Simulation summary

Compound & Symmetry & Theory & Result \\
\hline
Cs$_3$NiO$_4$ & I-42m, No. 121 & r²SCAN+U & cell volume V 384.5 Å³; number of formula units Z 2 \\
GeHfO$_4$ & F-43m, No. 216 & PBE & cell volume V 609.4 Å³; number of formula units Z 4 \\
Cr$_2$AgS$_4$ & C2/m, No. 12 & r2SCAN & cell volume V (Z = 2) 257.7 Å³; volume per atom 18.41 Å³ \\
Rh$_3$Pd & I4/mmm, No. 139 & MACE-MPA-0 (machine-learned potential) & cell volume V 115.3 Å³; number of atoms in the cell 8 \\
Ti$_4$CdSb & P-6m2, No. 187 & PBEsol & cell volume V 104.4 Å³; number of formula units Z 1 \\
In$_2$Al$_2$PAs$_3$ & R3m, No. 160 & PBEsol & cell volume V (hexagonal axes) 475.3 Å³; number of formula units Z 3 \\
tetragonal zircon BiVO$_4$ & - & PBE+U & cell volume V (24 atoms) 365.0 Å³ \\
BaPbHf2O6 & Amm2 & vdW-DF-cx & cell volume V (20 atoms) 286.7 Å³ \\